Simulation summary

r2SCAN meta-GGA gives Pd2Pt3 (space group I4/mmm, tetragonal) a unit cell volume (10 atoms) of 151.4 Å³ and a volume per atom of 15.14 Å³. WC gives K2NiF4-type calcium orthosilicate (space group I4/mmm, tetragonal) a unit cell volume (Z = 2) of 148.7 Å³. PBE+U gives SrAgVF6 (space group P-31c, trigonal) a unit cell volume (18 atoms) of 296.6 Å³. PET-MAD-S 1.6 (machine-learned potential) gives Cd4SeSPo2 (space group C2, monoclinic) a unit cell volume of 514.0 Å³ and a number of formula units Z of 2. DFT (PBEsol) gives VNb5N6 (space group P-62m) a unit cell volume (12 atoms) of 121.4 Å³. r2SCAN meta-GGA gives Cs2Cu3ScF12 (space group C2/m, monoclinic) a unit cell volume of 562.0 Å³ and a number of formula units Z of 2. PET-OMAD-S (machine-learned potential) predicts that α-gallium(III) phosphate has a unit cell volume (Z = 3) of 233.8 Å³ and a volume per atom of 12.99 Å³. r2SCAN meta-GGA gives K3NbO2Se2 (space group Fmm2) a unit cell volume (Z = 4) of 949.2 Å³ and a volume per atom of 29.66 Å³. PET-OMAD-S (machine-learned potential) gives cadmium(II) selenide (space group P3_121, trigonal) a unit cell volume (Z = 3) of 148.1 Å³ and a volume per atom of 24.69 Å³. r2SCAN+rVV10 predicts that AuRhGe2S6 (space group P21/c) has a unit cell volume of 812.0 Å³ and a number of atoms in the cell of 40. MACE-MPA-0 (machine-learned potential) gives PdNi (space group R-3m, rhombohedral) a unit cell volume (hexagonal axes, Z = 3) of 80.32 Å³ and a volume per atom of 13.39 Å³. MACE-MPA-0 (machine-learned potential) predicts that ordered In0.75Al0.25N (space group Pc, monoclinic) has a unit cell volume of 232.7 Å³ and a number of atoms in the cell of 16. HSE06+D3 gives ordered HgTe0.8S0.2 (space group R3m, rhombohedral) a unit cell volume (hexagonal axes, 30 atoms) of 951.0 Å³ and a volume per atom of 31.70 Å³. DFT (PBEsol) gives Ta2NbW2Si4 (space group C2/m, monoclinic) a unit cell volume of 276.0 Å³ and a number of atoms in the cell of 18. PBE+D3(BJ) predicts that MoReSe4 (space group Pmma, orthorhombic) has a unit cell volume of 232.8 Å³, a number of atoms in the cell of 12 and a volume per atom of 19.40 Å³. r2SCAN meta-GGA gives Tl2GeSe3 (space group P-1, triclinic) a unit cell volume (Z = 2) of 366.4 Å³.